Simulation summary

strontium thioaluminate (Fddd) was studied in r2SCAN+U ΔSCF, where its Stokes shift of Ce(III) luminescence equals 0.09 eV.